Task: estimate the DFT-r2SCAN result for Ba6Rh2Au (P-31m).
Answer: average volume of barium atoms by Bader partitioning 41.8 Å³, average volume of rhodium atoms by Bader partitioning 43.0 Å³ and average volume of gold atoms by Bader partitioning 52.4 Å³

Task: estimate the DFT-r2SCAN result for Mg6Pt2Sn (Immm).
Answer: average volume of magnesium atoms by Bader partitioning 8.1 Å³, average volume of platinum atoms by Bader partitioning 43.4 Å³ and average volume of tin atoms by Bader partitioning 49.4 Å³

Q: What does r²SCAN+rVV10 give for Cs2SnI2Cl4 (I4/mmm)?
A: The average volume of cesium atoms by Bader partitioning is 38.5 Å³, the average volume of tin atoms by Bader partitioning is 14.0 Å³, the average volume of iodine atoms by Bader partitioning is 45.9 Å³ and the average volume of chlorine atoms by Bader partitioning is 32.5 Å³.

Q: What does r²SCAN+rVV10 give for KLaSiS4 (P2_1/m)?
A: The average volume of potassium atoms by Bader partitioning is 21.4 Å³, the average volume of lanthanum atoms by Bader partitioning is 20.9 Å³, the average volume of silicon atoms by Bader partitioning is 5.4 Å³ and the average volume of sulfur atoms by Bader partitioning is 32.3 Å³.

Task: estimate the DFT-r2SCAN result for Sr3Ag3Al2 (Pnma).
Answer: average volume of strontium atoms by Bader partitioning 22.1 Å³, average volume of silver atoms by Bader partitioning 36.5 Å³ and average volume of aluminum atoms by Bader partitioning 21.7 Å³

Task: estimate the r²SCAN+rVV10 result for Cr2GeVTe6 (R3).
Answer: average volume of chromium atoms by Bader partitioning 12.5 Å³, average volume of germanium atoms by Bader partitioning 18.1 Å³, average volume of vanadium atoms by Bader partitioning 12.1 Å³ and average volume of tellurium atoms by Bader partitioning 34.1 Å³

Q: What does r²SCAN+U give for DyFeGe2O7 (C2/m)?
A: The average volume of dysprosium atoms by Bader partitioning is 13.9 Å³, the average volume of iron atoms by Bader partitioning is 8.0 Å³, the average volume of germanium atoms by Bader partitioning is 7.5 Å³ and the average volume of oxygen atoms by Bader partitioning is 14.1 Å³.

Q: What does DFT-r2SCAN give for HfNiPdPt (Pmmm)?
A: The average volume of hafnium atoms by Bader partitioning is 11.9 Å³, the average volume of nickel atoms by Bader partitioning is 12.4 Å³, the average volume of palladium atoms by Bader partitioning is 16.2 Å³ and the average volume of platinum atoms by Bader partitioning is 19.2 Å³.

Q: What does r²SCAN+U give for Ba2SrY2Cu2PtO10 (C2/m)?
A: The average volume of barium atoms by Bader partitioning is 22.9 Å³, the average volume of strontium atoms by Bader partitioning is 16.1 Å³, the average volume of yttrium atoms by Bader partitioning is 12.3 Å³, the average volume of copper atoms by Bader partitioning is 10.3 Å³, the average volume of platinum atoms by Bader partitioning is 11.8 Å³ and the average volume of oxygen atoms by Bader partitioning is 13.3 Å³.

Task: estimate the DFT-r2SCAN result for HgAl2S4 (Fd-3m).
Answer: average volume of mercury atoms by Bader partitioning 23.8 Å³, average volume of aluminum atoms by Bader partitioning 4.8 Å³ and average volume of sulfur atoms by Bader partitioning 26.0 Å³

Q: What does DFT-r2SCAN give for Y2MnO2Se2 (C2/m)?
A: The average volume of yttrium atoms by Bader partitioning is 13.9 Å³, the average volume of manganese atoms by Bader partitioning is 11.1 Å³, the average volume of oxygen atoms by Bader partitioning is 12.9 Å³ and the average volume of selenium atoms by Bader partitioning is 30.7 Å³.

Task: estimate the DFT-r2SCAN result for LaIrGe (P213).
Answer: average volume of lanthanum atoms by Bader partitioning 22.7 Å³, average volume of iridium atoms by Bader partitioning 26.9 Å³ and average volume of germanium atoms by Bader partitioning 19.3 Å³

Q: What does DFT-r2SCAN give for HfRh2IrB (P4/mmm)?
A: The average volume of hafnium atoms by Bader partitioning is 12.7 Å³, the average volume of rhodium atoms by Bader partitioning is 16.2 Å³, the average volume of iridium atoms by Bader partitioning is 18.7 Å³ and the average volume of boron atoms by Bader partitioning is 5.7 Å³.

Q: What does DFT-r2SCAN give for ScNi6B4 (I-42m)?
A: The average volume of scandium atoms by Bader partitioning is 9.2 Å³, the average volume of nickel atoms by Bader partitioning is 11.0 Å³ and the average volume of boron atoms by Bader partitioning is 7.1 Å³.

Q: What does r²SCAN+rVV10 give for C16H14Ag2CuN6 (C2/c)?
A: The average volume of copper atoms by Bader partitioning is 10.3 Å³, the average volume of silver atoms by Bader partitioning is 24.4 Å³, the average volume of carbon atoms by Bader partitioning is 11.1 Å³, the average volume of nitrogen atoms by Bader partitioning is 17.2 Å³ and the average volume of hydrogen atoms by Bader partitioning is 6.5 Å³.

Q: What does r²SCAN+rVV10 give for C14H18Cl4 (P2_1/c)?
A: The average volume of carbon atoms by Bader partitioning is 9.2 Å³, the average volume of hydrogen atoms by Bader partitioning is 6.2 Å³ and the average volume of chlorine atoms by Bader partitioning is 29.9 Å³.

Q: What does r²SCAN+rVV10 give for Ba3Bi6MgSe13 (P2_1/m)?
A: The average volume of barium atoms by Bader partitioning is 26.8 Å³, the average volume of bismuth atoms by Bader partitioning is 24.3 Å³, the average volume of magnesium atoms by Bader partitioning is 6.7 Å³ and the average volume of selenium atoms by Bader partitioning is 33.6 Å³.

Q: What does DFT-r2SCAN give for Ti4Mo2Zn3C3 (C2/c)?
A: The average volume of titanium atoms by Bader partitioning is 10.0 Å³, the average volume of molybdenum atoms by Bader partitioning is 14.8 Å³, the average volume of zinc atoms by Bader partitioning is 19.2 Å³ and the average volume of carbon atoms by Bader partitioning is 11.4 Å³.

Task: estimate the r²SCAN+U result for Cs3Mn2O4 (P2_1/c).
Answer: average volume of cesium atoms by Bader partitioning 33.7 Å³, average volume of manganese atoms by Bader partitioning 12.5 Å³ and average volume of oxygen atoms by Bader partitioning 17.1 Å³

Q: What does DFT-r2SCAN give for Na2MnSn2S6 (C2/m)?
A: The average volume of sodium atoms by Bader partitioning is 9.6 Å³, the average volume of manganese atoms by Bader partitioning is 11.7 Å³, the average volume of tin atoms by Bader partitioning is 14.4 Å³ and the average volume of sulfur atoms by Bader partitioning is 30.4 Å³.

Q: What does DFT-r2SCAN give for Mn2Pt3Cu3 (Pmmm)?
A: The average volume of manganese atoms by Bader partitioning is 10.1 Å³, the average volume of platinum atoms by Bader partitioning is 18.4 Å³ and the average volume of copper atoms by Bader partitioning is 11.5 Å³.

Q: What does DFT-r2SCAN give for MgZn11Al (C2/m)?
A: The average volume of magnesium atoms by Bader partitioning is 7.1 Å³, the average volume of zinc atoms by Bader partitioning is 16.3 Å³ and the average volume of aluminum atoms by Bader partitioning is 11.3 Å³.

Task: estimate the DFT-r2SCAN result for YFeCo3B (P6/mmm).
Answer: average volume of yttrium atoms by Bader partitioning 14.1 Å³, average volume of iron atoms by Bader partitioning 13.2 Å³, average volume of cobalt atoms by Bader partitioning 13.2 Å³ and average volume of boron atoms by Bader partitioning 8.7 Å³

Q: What does DFT-r2SCAN give for CsRbIrF6 (P312)?
A: The average volume of cesium atoms by Bader partitioning is 38.3 Å³, the average volume of rubidium atoms by Bader partitioning is 26.2 Å³, the average volume of iridium atoms by Bader partitioning is 12.4 Å³ and the average volume of fluorine atoms by Bader partitioning is 17.0 Å³.